Calculated properties

According to r2SCAN+D4, GaSe3S3Cl3 (P-1) has a volume of the conventional unit cell of 564.2 Å³ and a number of formula units Z of 2.
According to PBEsol, BaSnHfZrO6 (Fmm2) has a volume of the conventional unit cell of 1150 Å³, a number of formula units Z of 8 and a volume per atom of 14.38 Å³.